Computed values

Formula & Method & Work of interfacial separation [J/m2] & Shortest distance across the interface [Å] & Dipole potential step across the interface [eV] \\
\hline
TiO$_2$(110) [P4$_2$/mnm]/TeO$_3$(12$\bar{3}$2) [R$\bar{3}$c] junction & r²SCAN+rVV10 & 0.460 & 1.86 & -1.75 \\